r2SCAN+U+rVV10 run on TiICl₂ (space group C2/m) finished: unit-cell volume = 455.8 Å³, number of formula units Z = 4, volume per atom = 28.49 Å³
r2SCAN+rVV10 run on PrIrCl (space group P3̄m1) finished: unit-cell volume (Z = 2) = 157.6 Å³
PBEsol run on Sn2GeSiO8 (space group Cmmm) finished: unit-cell volume = 248.7 Å³, number of formula units Z = 2
HSE06 run on BaSr₂S₃ (space group Immm) finished: unit-cell volume (12 atoms) = 351.8 Å³
r2SCAN run on Nb₅C₂N₃ (space group C2/m) finished: unit-cell volume (20 atoms) = 219.4 Å³, volume per atom = 10.97 Å³
PBEsol run on CsPCl₆ (space group F4̄3m) finished: unit-cell volume = 1043 Å³, number of atoms in the cell = 32, volume per atom = 32.60 Å³
r2SCAN run on Na₂ReN₃ (space group Cmc2₁) finished: unit-cell volume (24 atoms) = 382.6 Å³
PET-OMAD-S (machine-learned potential) run on Sr₂AuN (space group R3̄m) finished: unit-cell volume (hexagonal axes) = 279.8 Å³, number of formula units Z = 3
r2SCAN+rVV10 run on NiAlAsSe (space group P3m1) finished: unit-cell volume = 373.2 Å³, number of atoms in the cell = 20
rev-vdW-DF2 run on VPtSe₂Te₂ (space group P3m1) finished: unit-cell volume (6 atoms) = 140.1 Å³
HSE06+D3 run on Mg2Ga2S3Te2 (space group P-3m1) finished: unit-cell volume (Z = 1) = 214.9 Å³, volume per atom = 23.88 Å³
r2SCAN run on Cu₃AsS₄ (space group P4̄3m) finished: unit-cell volume = 145.4 Å³, number of formula units Z = 1
PBE0 run on fluorite cadmium fluoride finished: unit-cell volume (12 atoms) = 158.6 Å³
PBEsol run on HfSi₂O₆ (space group C222) finished: unit-cell volume = 309.6 Å³, number of atoms in the cell = 18
rVV10 run on A15 triniobium aluminide (space group Pm3̄n) finished: unit-cell volume = 142.6 Å³, number of atoms in the cell = 8
PET-OMAD-S+D3(BJ) (machine-learned potential) run on LiCl (space group P63mc) finished: unit-cell volume = 76.62 Å³, number of formula units Z = 2
r2SCAN run on rubidium hydride (space group R3m) finished: unit-cell volume (hexagonal axes, Z = 6) = 321.5 Å³
PET-MAD-S 1.6 (machine-learned potential) run on Pb3ZnS4 (space group P4/mmm) finished: unit-cell volume = 198.1 Å³, number of formula units Z = 1
r2SCAN run on Sc₂Au₄ZnGa (space group R3̄m) finished: unit-cell volume (hexagonal axes) = 421.1 Å³, number of atoms in the cell = 24, volume per atom = 17.54 Å³
PBEsol run on Pb3CdSSe3 (space group P4mm) finished: unit-cell volume (Z = 1) = 210.9 Å³, volume per atom = 26.37 Å³
r2SCAN run on In17Mo4S32 (space group R3m) finished: unit-cell volume (hexagonal axes) = 3563 Å³, number of formula units Z = 3
PET-MAD-S 1.6 (machine-learned potential) run on Ge4SnTe5 (space group R-3m) finished: unit-cell volume (hexagonal axes) = 832.8 Å³, number of atoms in the cell = 30
r2SCAN+rVV10 run on galenobismutite (PbBi₂S₄) finished: unit-cell volume (Z = 4) = 697.5 Å³
PET-MAD-S 1.6 (machine-learned potential) run on InLaPd₂ (space group R3̄m) finished: unit-cell volume (hexagonal axes) = 266.1 Å³, number of atoms in the cell = 12